DFT results

In3SiS4 (I-43m, #217) by r2SCAN meta-GGA -> total magnetic moment per atom 0.00 μ_B/atom
Ca2Nb2O7 (C2/m) by r2SCAN meta-GGA -> compression modulus 92 GPa
Ti4GaSn (C2/m, #12) by r2SCAN meta-GGA -> maximum ρλ over the transport axes 53.8 ×10⁻¹⁶ Ω m²
Nb8Fe2PdSb4 (I-42m, #121) by r2SCAN meta-GGA -> electron occupation of the 4d subshell per niobium atom 4.4, occupied Nb 4d band center relative to the Fermi level -2.32 eV, electron occupation of the 3d subshell per iron atom 6.6, occupied Fe 3d band center relative to the Fermi level -2.91 eV, electron occupation of the 4d subshell per palladium atom 9.4, occupied Pd 4d band center relative to the Fermi level -3.60 eV
CaSiAs2 (I-42d) by r2SCAN meta-GGA -> avg. Bader vol. (Ca) 15.4 Å³, avg. Bader vol. (Si) 12.3 Å³, avg. Bader vol. (As) 34.5 Å³
RuCo3GeSi3 (R3, #146), (0001) biaxial strain, ε = -2% by DFT (PBEsol) -> strain perpendicular to the (0001) plane 1.711 %
Sc3HfTaSnB8Sb (P3m1, #156) by r2SCAN meta-GGA -> total magnetic moment per atom 0.00 μ_B/atom
Sm3Ru2GaGe2 (Cmcm, #63) by r2SCAN meta-GGA -> formation energy per atom -0.70 eV per atom
CdSc2O4 (P-42m, #111) by DD-r2SCANH -> calculated minimum direct band gap 5.526 eV
Ce2AuP2O (P-1, #2) by r2SCAN meta-GGA -> theoretical density 7.51 g/cm^3, signed distance to the hull of all other phases (positive above) -31 meV atom⁻¹, crystal binding energy relative to isolated atoms 5.39 eV per atom
C19H12O2S (P-1, #2) by HSE06 hybrid DFT -> calculated bandgap 1.98 eV
RbGaThBr6 (P-31c, #163) by r2SCAN+rVV10 -> unsigned quadrupole coupling constant (QCC) of Ga 1.46 MHz, maximum gallium nuclear quadrupole resonance (NQR) frequency 0.729 MHz, electric field gradient Vzz at Th 2.41 ×10²¹ V/m², EFG asymmetry (Th) 0.00, unsigned quadrupole coupling constant (QCC) of Th 181 MHz, maximum thorium nuclear quadrupole resonance (NQR) frequency 54.4 MHz
Ca2ZrTaN4 (P2/m, #10) by r2SCAN meta-GGA -> density of states at the Fermi energy 0.20 per eV per atom
Mg5Ga (Cmmm) by r2SCAN meta-GGA -> 400–700 nm absorption cross section per volume of a sphere in water in the small-particle limit 6.1 μm²/μm³, 700–1350 nm absorption cross section per volume of a sphere in water in the small-particle limit 1.5 μm²/μm³
TiSnS4 (P3m1, #156), neutral Sn vacancy (site 2 of 2), cell size N_atoms = 36 by rev-vdW-DF2 (remark: doubtful: the moment doesn't fit the electron count, so bands are partly filled on this k-mesh) -> calculated E_LUMO − E_HOMO 0.000 eV
CuAu-I ordered In0.5Ga0.5As (P-4m2, #115), arsenic–gallium divacancy, atomically ordered alloy by r2SCAN meta-GGA -> ε(0/−2) − Ev 0.19 eV
C20H30Li2N2O12 (P-1) by r2SCAN+rVV10 -> energy above the ground-state hull 109 meV atom⁻¹, crystal binding energy relative to isolated atoms 4.70 eV per atom, theoretical density 1.44 g/cm^3
In5NP3As (Imm2, #44) by r2SCAN meta-GGA -> lowest optical phonon frequency at Γ (imaginary shown as negative) 46.75 cm⁻¹
BaCu6Te6S (P2) by r2SCAN meta-GGA -> elastic constant C44 28.9 GPa, elastic constant C55 33.6 GPa, elastic constant C66 29.4 GPa, elastic constant C15 1.0 GPa, elastic constant C25 -1.0 GPa, elastic constant C35 2.8 GPa
C16H10N2OS (P-1, #2) by r2SCAN+rVV10 -> formation energy per atom 0.07 eV per atom
Ca3SiO (Imma, #74), B substituting for Si by r2SCAN with HSE06 band edges -> ε(0/−1) − Ev 0.14 eV, Ec − ε(0/−1) 0.44 eV
Y2MgRuC (P4/mmm, #123), 99Ru Mössbauer spectrum by r2SCAN meta-GGA -> chemical isomer shift of Ru relative to ruthenium metal -0.05 mm/s, quadrupolar coupling constant at the Ru nucleus -1.70 mm/s, electric field gradient Vzz at Ru -21.9 ×10²¹ V/m², EFG asymmetry (Ru) 0.00
Na4LiCoF8 (Cmmm) by r2SCAN+U -> maximum spin moment within an atomic sphere 3.14 μ_B
ZnMnAl4Se8 (P-4, #81) by r2SCAN+rVV10 -> shear elastic modulus 24.8 GPa, E-modulus 62.7 GPa, Poisson's ratio 0.27, theoretical density 4.22 g/cm^3, B 44.3 GPa, elastic anisotropy index Aᵁ 0.98